Computed values

Compound & Symmetry & Theory & Result \\
\hline
Ba₅Sb₄ & Cmce & r2SCAN+rVV10 & mean on site force constant (Ba) 52 N/m; mean on site force constant (Sb) 63 N/m \\
VBr₃ & P1̄ & r2SCAN+U+rVV10 & mean on site force constant (V) 163 N/m; mean on site force constant (Br) 84 N/m \\
Ca₂Al₂Se₅ & P3̄m1 & r2SCAN+rVV10 & mean on site force constant (Ca) 102 N/m; mean on site force constant (Al) 151 N/m; mean on site force constant (Se) 112 N/m \\
MgGaCrS4 & Imma & r²SCAN & mean on site force constant (Mg) 114 N/m; mean on site force constant (Ga) 109 N/m; mean on site force constant (Cr) 191 N/m; mean on site force constant (S) 141 N/m \\
Sr₃CaPtO₆ & R3̄c & r²SCAN & mean on site force constant (Sr) 118 N/m; mean on site force constant (Ca) 183 N/m; mean on site force constant (Pt) 646 N/m; mean on site force constant (O) 162 N/m \\
CaMg₆ZnO₈ & P4/mmm & r²SCAN & mean on site force constant (Ca) 300 N/m; mean on site force constant (Mg) 154 N/m; mean on site force constant (Zn) 166 N/m; mean on site force constant (O) 175 N/m \\
NiBr₂ & R3̄m & r2SCAN+U+rVV10 & mean on site force constant (Ni) 104 N/m; mean on site force constant (Br) 85 N/m \\
La3CuSiS7 & P63 & r²SCAN & mean on site force constant (La) 116 N/m; mean on site force constant (Cu) 99 N/m; mean on site force constant (Si) 305 N/m; mean on site force constant (S) 128 N/m \\
Ba3Sr3NbO8 & R-3m & r²SCAN & mean on site force constant (Ba) 84 N/m; mean on site force constant (Sr) 98 N/m; mean on site force constant (Nb) 348 N/m; mean on site force constant (O) 105 N/m \\
CrOCl & Pmmn & r2SCAN+U+rVV10 & mean on site force constant (Cr) 325 N/m; mean on site force constant (O) 247 N/m; mean on site force constant (Cl) 113 N/m \\
InCl₂ & Pnna & r2SCAN+rVV10 & mean on site force constant (In) 113 N/m; mean on site force constant (Cl) 69 N/m \\
VFeP & Pnma & r²SCAN & mean on site force constant (V) 171 N/m; mean on site force constant (Fe) 284 N/m; mean on site force constant (P) 282 N/m \\